{"formula": "Y3Sn3Ge", "sg": "Cmcm", "xc": "PET-MAD-S 1.6 (machine-learned potential)", "conventional cell volume [Å³]": 736.9, "number of atoms in the cell": 28}